compound & functional & remark & result \\
\hline
amorphous SiO$_{2}$-Al$_{2}$O$_{3}$ (molar ratio 85.7:14.3) & r2SCAN+rVV10 & a learned potential made the glass & 300 K min. thermal conductivity (Cahill-Pohl) 1.1 W/m-K; Cahill-Pohl minimum thermal conductivity at high temperature 1.2 W/m-K; longitudinal sound speed c$_{L}$ 5.92 km s⁻¹; shear sound velocity 3.56 km s⁻¹ \\
YNi$_{2}$ (111) [Fd$\bar{3}$m] contact to SrGeTeO$_{6}$ (0001) [P312] & r2SCAN+rVV10 with HSE06 band edges & this method failed a lab check: a barrier's change between two metals on one substrate & electron Schottky barrier -0.02 eV; hole Schottky barrier 5.27 eV \\